1. triclinic Ga₂₄NbB₇N₃₂ in #1: HSE06 (remark: the magnetic order is undecided) total spin moment per formula unit 2.00 μB